Computed values

Crystal	Theory	Strongest segregation energy [eV]	Volume misfit of the solute atom [Å³]
silver in platinum at 500 K	DFT (r2SCAN)	-0.356	1.237